r²SCAN gives the Mg-Pd-Au compound Mg3PdAu2 (P4/mmm, #123) a Pd 4d PDOS at E_F (states/eV/Pd atom) of 0.16 and an Au 5d PDOS at E_F (states/eV/Au atom) of 0.051.
r²SCAN gives the Sc-Ni-Cu compound Sc2NiCu (Fm-3m, #225) a Sc 3d PDOS at E_F (states/eV/Sc atom) of 0.68, a Ni 3d PDOS at E_F (states/eV/Ni atom) of 0.45 and a Cu 3d PDOS at E_F (states/eV/Cu atom) of 0.12.